Al1 C2 Ti5 (P-6m2) | PBEsol+DMFT | γ 10.088 mJ/(mol K²)
Zr2OsCo (R-3m), -3% biaxial strain in the (110) plane | PBEsol+DMFT (remark: not the ground state) | γ 15.200 mJ/(mol K²)
Mo1 S4 Sn1 (P2/m) | PBEsol+DMFT | γ 7.002 mJ/(mol K²)
Co2 Hf1 In2 Ir2 Zr1 (P-4m2) | PBEsol+DMFT | γ 46.536 mJ/(mol K²)
VSn2TaTe2Se6 (Pm) | PBEsol+DMFT | γ 33.42 mJ/(mol K²)
Al5 Co1 Cu2 Ni2 (P4mm) | PBEsol+DMFT | γ 15.46 mJ/(mol K²)
Co1 Hf3 Ru2 (P4/mmm) | PBEsol+DMFT | γ 10.470 mJ/(mol K²)
Li2NiBr5 (Cm) | PBEsol+DMFT | γ 6.104 mJ/(mol K²)
Al8 Ni1 Ta2 Ti1 (Fmmm), ordered Fmmm structure with 100% unlike-atom pairs | PBEsol+DMFT | γ 12.74 mJ/(mol K²)
Ca1 Ir1 Rh3 Sr1 (R3m), +3% (11-20) biaxial strain | PBEsol+DMFT | γ 22.494 mJ/(mol K²)
Te2 V1 (P63mc), +2.25% (0001) biaxial strain | PBEsol+DMFT | γ 16.779 mJ/(mol K²)
Ag3 Al3 Co1 (R3m) | PBEsol+DMFT | γ 20.342 mJ/(mol K²)
Fe2 Ge2 Y1 (I4/mmm), +1.5% (001) biaxial strain | PBEsol+DMFT | γ 17.540 mJ/(mol K²); vs experimental value: unstrained Fe2 Ge2 Y1 (ThCr2Si2 type, I4/mmm): Sommerfeld coefficient = 100 mJ/(mol K²) (heat capacity)
Hf2 N4 Nb1 Ta1 (P3m1) | PBEsol+DMFT | γ 6.104 mJ/(mol K²)
V5 Zr1 (Cmmm) | PBEsol+DMFT | γ 38.052 mJ/(mol K²)
C3 Hf2 V2 (I4/mmm) | PBEsol+DMFT | γ 21.315 mJ/(mol K²)
Co4 Ru1 Zr1 (F-43m), -1% (001) biaxial strain | PBEsol+DMFT | γ 71.46 mJ/(mol K²)
Ge2 Ni1 P3 (Cm), fixed NiSi2P3 cell | PBEsol+DMFT | γ 4.518 mJ/(mol K²)
O5 Ti4 (I4/m), +1% (001) biaxial strain | PBEsol+DMFT | γ 13.257 mJ/(mol K²)
Nb2NiAl3 (P63/mmc) | PBEsol+DMFT | γ 4.662 mJ/(mol K²)
CoPt4Ni3 (I4/mmm) | PBEsol+DMFT | γ 72.416 mJ/(mol K²)
ZrCoZn (Cmcm), +0.8% uniaxial strain along [001] | PBEsol+DMFT | γ 5.184 mJ/(mol K²)
D022 VAl3 (I4/mmm) | PBEsol+DMFT | γ 3.160 mJ/(mol K²)
FeB2 (P6/mmm), on the lattice of MoB2 | PBEsol+DMFT | γ 28.368 mJ/(mol K²)